{"formula": "γ-MgH2", "sg": "Pbcn", "xc": "r2SCAN", "average ħω_LO [meV]": 137}
{"formula": "HfTeO5", "sg": "C2/c", "xc": "r2SCAN", "average ħω_LO [meV]": 72}
{"formula": "MgSeF6", "sg": "P21/c", "xc": "r2SCAN", "average ħω_LO [meV]": 68}
{"formula": "La2HfN2S2", "sg": "I4/mmm", "xc": "r2SCAN", "average ħω_LO [meV]": 47}
{"formula": "LiRhO2", "sg": "Fd-3m", "xc": "r2SCAN", "average ħω_LO [meV]": 54}
{"formula": "Al5Sb3Se3", "sg": "Pmm2", "xc": "r2SCAN+rVV10 and r2SCAN", "average ħω_LO [meV]": 34}
{"formula": "barium calcium tungstate", "sg": "C2/m", "xc": "r2SCAN", "average ħω_LO [meV]": 60}
{"formula": "KP", "sg": "P212121", "xc": "r2SCAN+rVV10 and r2SCAN", "average ħω_LO [meV]": 19}